formula; space group; method; result
L12 GaPu3; -; r²SCAN; "interband ε2 (3 eV) 14; interband ε2 (5 eV) 8.0"
strontium palladium bismuth arsenide Sr2Pd4Bi3As; P-4m2; r²SCAN; "interband ε2 (0.5 eV) 81; interband ε2 (0.75 eV) 51; interband ε2 (1 eV) 37; interband ε2 (1.25 eV) 21; interband ε2 (1.5 eV) 15; interband ε2 (2 eV) 7.7"
AsNiSb; Pmn2_1; r²SCAN; "interband ε2 (0.5 eV) 37; interband ε2 (0.75 eV) 25; interband ε2 (1 eV) 24; interband ε2 (1.25 eV) 24; interband ε2 (1.5 eV) 29; interband ε2 (2 eV) 34"
Mg2PtAu; P4/mmm; r²SCAN; "interband ε2 (3 eV) 5.7; interband ε2 (5 eV) 3.4"
magnesium chromium oxide Mg3Cr3O8; R-3m; r²SCAN+U; "interband ε2 (3 eV) 0.15; interband ε2 (5 eV) 1.5"
niobium vanadium silicide Nb4V2Si5; Ibam; r²SCAN; "interband ε2 (0.5 eV) 80; interband ε2 (0.75 eV) 53; interband ε2 (1 eV) 36; interband ε2 (1.25 eV) 31; interband ε2 (1.5 eV) 23; interband ε2 (2 eV) 19"
MgIn6Bi intermetallic; C2/m; r²SCAN; "interband ε2 (0.5 eV) 112; interband ε2 (0.75 eV) 91; interband ε2 (1 eV) 87; interband ε2 (1.25 eV) 58; interband ε2 (1.5 eV) 41; interband ε2 (2 eV) 24"
Y3Cu2In intermetallic; P4/mmm; r²SCAN; "interband ε2 (0.5 eV) 51; interband ε2 (0.75 eV) 29; interband ε2 (1 eV) 17; interband ε2 (1.25 eV) 16; interband ε2 (1.5 eV) 17; interband ε2 (2 eV) 14"
Sc3Rh5; Cmmm; r²SCAN; "interband ε2 (3 eV) 15; interband ε2 (5 eV) 12"
Ta4WIr5; P4/mmm; r²SCAN; "interband ε2 (3 eV) 24; interband ε2 (5 eV) 14"
platinum indium selenide Pt2InSe3; P-3m1; r²SCAN; "interband ε2 (0.5 eV) 42; interband ε2 (0.75 eV) 41; interband ε2 (1 eV) 34; interband ε2 (1.25 eV) 21; interband ε2 (1.5 eV) 16; interband ε2 (2 eV) 15"
copper indium sulfide Cu3InS4; Pmn2_1; r²SCAN; "interband ε2 (3 eV) 1.8; interband ε2 (5 eV) 5.8"
strontium rhodium silicide SrRh4Si3; P4/mmm; r²SCAN; "interband ε2 (0.5 eV) 36; interband ε2 (0.75 eV) 31; interband ε2 (1 eV) 32; interband ε2 (1.25 eV) 24; interband ε2 (1.5 eV) 19; interband ε2 (2 eV) 20"
Ca3Cu4Zn4 intermetallic; Immm; r²SCAN; "interband ε2 (0.5 eV) 105; interband ε2 (0.75 eV) 46; interband ε2 (1 eV) 30; interband ε2 (1.25 eV) 22; interband ε2 (1.5 eV) 16; interband ε2 (2 eV) 7.4"
strontium platinum gallium germanide Sr3PtGa3Ge2; P-62m; r²SCAN; "interband ε2 (3 eV) 12; interband ε2 (5 eV) 6.5"
Zn2InGa9 intermetallic; I4_1/amd; r²SCAN; "interband ε2 (3 eV) 8.9; interband ε2 (5 eV) 1.7"
Pd3AuBi intermetallic; P2_1/m; r²SCAN; "interband ε2 (0.5 eV) 75; interband ε2 (0.75 eV) 59; interband ε2 (1 eV) 45; interband ε2 (1.25 eV) 33; interband ε2 (1.5 eV) 25; interband ε2 (2 eV) 19"
La2Rh5InSi2; P4/mbm; r²SCAN; "interband ε2 (3 eV) 12; interband ε2 (5 eV) 10"
La4PSeTe2; P2/m; r²SCAN+rVV10; "interband ε2 (3 eV) 4.6; interband ε2 (5 eV) 8.8"
Ru2PtGa4; I4/mmm; r²SCAN; "interband ε2 (3 eV) 13; interband ε2 (5 eV) 7.8"
barium silver telluride Ba2AgTe4; P-4m2; r²SCAN+rVV10; "interband ε2 (0.5 eV) 14; interband ε2 (0.75 eV) 4.8; interband ε2 (1 eV) 2.3; interband ε2 (1.25 eV) 2.4; interband ε2 (1.5 eV) 0.75; interband ε2 (2 eV) 0.45"
Pd2InS3; P-3m1; r²SCAN; "interband ε2 (3 eV) 13; interband ε2 (5 eV) 6.6"
Y3Mg9Ag2 intermetallic; Immm; r²SCAN; "interband ε2 (0.5 eV) 135; interband ε2 (0.75 eV) 61; interband ε2 (1 eV) 31; interband ε2 (1.25 eV) 19; interband ε2 (1.5 eV) 15; interband ε2 (2 eV) 10"
barium silver arsenide BaAg3As2; C2/m; r²SCAN; "interband ε2 (0.5 eV) 12; interband ε2 (0.75 eV) 7.6; interband ε2 (1 eV) 8.4; interband ε2 (1.25 eV) 11; interband ε2 (1.5 eV) 12; interband ε2 (2 eV) 12"
scandium indium silicide Sc2InSi; Amm2; r²SCAN; "interband ε2 (0.5 eV) 33; interband ε2 (0.75 eV) 32; interband ε2 (1 eV) 15; interband ε2 (1.25 eV) 13; interband ε2 (1.5 eV) 15; interband ε2 (2 eV) 16"
calcium rhodium germanide CaRh2Ge; P6_3/mmc; r²SCAN; "interband ε2 (0.5 eV) 80; interband ε2 (0.75 eV) 45; interband ε2 (1 eV) 31; interband ε2 (1.25 eV) 37; interband ε2 (1.5 eV) 26; interband ε2 (2 eV) 19"
ScRh2Al intermetallic; Fm-3m; r²SCAN; "interband ε2 (3 eV) 12; interband ε2 (5 eV) 15"
ScIr2Al intermetallic; P4/mmm; r²SCAN; "interband ε2 (0.5 eV) 25; interband ε2 (0.75 eV) 32; interband ε2 (1 eV) 40; interband ε2 (1.25 eV) 28; interband ε2 (1.5 eV) 24; interband ε2 (2 eV) 23"
manganese aluminum chromium sulfide MnAlCr4S8; F-43m; r²SCAN; "interband ε2 (0.5 eV) 3.2; interband ε2 (0.75 eV) 5.5; interband ε2 (1 eV) 2.3; interband ε2 (1.25 eV) 0.19; interband ε2 (1.5 eV) 0.46; interband ε2 (2 eV) 2.6"
La2Ru intermetallic; C2/m; r²SCAN+rVV10; "interband ε2 (0.5 eV) 56; interband ε2 (0.75 eV) 46; interband ε2 (1 eV) 41; interband ε2 (1.25 eV) 33; interband ε2 (1.5 eV) 27; interband ε2 (2 eV) 26"
YNi4Al8 intermetallic; I4/mmm; r²SCAN; "interband ε2 (3 eV) 17; interband ε2 (5 eV) 12"
PtCu2Au intermetallic; Cmmm; r²SCAN; "interband ε2 (0.5 eV) 44; interband ε2 (0.75 eV) 30; interband ε2 (1 eV) 25; interband ε2 (1.25 eV) 24; interband ε2 (1.5 eV) 26; interband ε2 (2 eV) 21"